Simulation summary

AgCrIrO6 (silver chromium iridium oxide) in #163
functional: DFT-r2SCAN
convex hull distance ΔE_hull: 131 meV/atom
E_coh per atom: 4.42 eV per atom
D(EF): 0.46 per eV per atom
bare Sommerfeld coefficient: 9.81 mJ/(mol K²)
D_calc: 7.27 g/cc
SOC-corrected formation energy: -1.041 eV per atom

FeRh2Al3 intermetallic in #123
functional: PBEsol+DMFT
electronic heat capacity coefficient: 8.430 mJ/(mol K²)

Ta3CrAl2C2 (tantalum chromium aluminum carbide) in #156, +2% biaxial strain in the (0001) plane
functional: PBEsol+DMFT
electronic heat capacity coefficient: 9.592 mJ/(mol K²)

Zr5NbFe4 intermetallic in #123
functional: DFT-r2SCAN
convex hull distance ΔE_hull: 127 meV/atom
E_coh per atom: 5.35 eV per atom
D(EF): 0.64 per eV per atom
bare Sommerfeld coefficient: 15.2 mJ/(mol K²)
D_calc: 7.50 g/cc

Ca3GaGe2 (calcium gallium germanide) in #62
functional: DFT-r2SCAN
convex hull distance ΔE_hull: 62 meV/atom
E_coh per atom: 3.47 eV per atom
D(EF): 0.51 per eV per atom
bare Sommerfeld coefficient: 7.20 mJ/(mol K²)
D_calc: 3.63 g/cc

Y3NbAl8 intermetallic in #160
functional: DFT-r2SCAN
convex hull distance ΔE_hull: 61 meV/atom
E_coh per atom: 4.45 eV per atom
D(EF): 0.39 per eV per atom
bare Sommerfeld coefficient: 10.9 mJ/(mol K²)
D_calc: 4.20 g/cc

SrPdS2 (strontium palladium sulfide) in #141
functional: r2SCAN+rVV10, harmonic
r2SCAN first phonon gap ω_top/ω_bottom (no gap = 1): 1.1
r2SCAN ZPE: 36.0 meV/atom
r2SCAN vibrational entropy at 298 K: 125.2 J/(mol K)

GaSi3N5 in #6
functional: PET-MAD, harmonic, at constant volume, on a structure that the potential relaxed and DFT didn't
harmonic heat capacity at 298 K by a learned potential: 128.7 J/(mol K)

NbPtB in Cmcm
functional: DFT-r2SCAN
convex hull distance ΔE_hull: 8 meV/atom
E_coh per atom: 6.87 eV per atom
D(EF): 0.37 per eV per atom
bare Sommerfeld coefficient: 2.64 mJ/(mol K²)
D_calc: 13.05 g/cc
SOC-corrected formation energy: -0.759 eV per atom

Sr2Cu3Ga intermetallic in #69
functional: DFT-r2SCAN
convex hull distance ΔE_hull: 67 meV/atom
E_coh per atom: 3.16 eV per atom
D(EF): 0.59 per eV per atom
bare Sommerfeld coefficient: 8.28 mJ/(mol K²)
D_calc: 5.20 g/cc

Sn2TiSe4Te2 in C2/m
functional: PBEsol+DMFT
electronic heat capacity coefficient: 7.893 mJ/(mol K²)

Co7Al2 intermetallic in #164
functional: PBEsol+DMFT
electronic heat capacity coefficient: 227.88 mJ/(mol K²)

LaCu4P3 (lanthanum copper phosphide) in #129
functional: DFT-r2SCAN
convex hull distance ΔE_hull: 11 meV/atom
E_coh per atom: 4.27 eV per atom
D(EF): 0.14 per eV per atom
bare Sommerfeld coefficient: 2.72 mJ/(mol K²)
D_calc: 6.56 g/cc

Ag2Ga2Te3S in C2
functional: r2SCAN+rVV10
phonon entropy at 50 K: 68.0 J/(mol K)
phonon entropy at 100 K: 149.6 J/(mol K)
phonon entropy at 200 K: 263.2 J/(mol K)
phonon entropy at 298 K: 337.6 J/(mol K)
phonon entropy at 600 K: 473.6 J/(mol K)
phonon entropy at 1000 K: 575.2 J/(mol K)

TaNbW2C2 (tantalum niobium tungsten carbide) in #6
functional: PBEsol+DMFT
electronic heat capacity coefficient: 5.796 mJ/(mol K²)

TiAl3-type Pd3In in #139
functional: DFT-r2SCAN
convex hull distance ΔE_hull: 6 meV/atom
E_coh per atom: 4.17 eV per atom
D(EF): 0.34 per eV per atom
bare Sommerfeld coefficient: 3.20 mJ/(mol K²)
D_calc: 11.27 g/cc